crystal  space group  system  method  result
Sr₂Ir₄AlGe₃  P4̄m2  -  r2SCAN  electron occupation of the 4p subshell per germanium atom 2.9; mean energy of the filled germanium 4p states measured from the Fermi level -4.02 eV
Rb₂Y₂NpO₆  C2/m  -  r2SCAN  magnetization M 0.00 μ_B/atom
fergusonite LuNbO₄  -  gallium interstitial  r2SCAN, against HSE06's band edges  donor ionization energy 0.90 eV; acceptor level position above Ev 4.57 eV; trap depth of the deepest defect level, relative to the nearest band edge 1.57 eV
Zr₃Ti₂Pt₃  P6₃/mcm  -  r2SCAN  partial DOS of Zr 4d states at EF per eV and Zr atom 0.70; partial DOS of Ti 3d states at EF per eV and Ti atom 0.80; partial DOS of Pt 5d states at EF per eV and Pt atom 0.15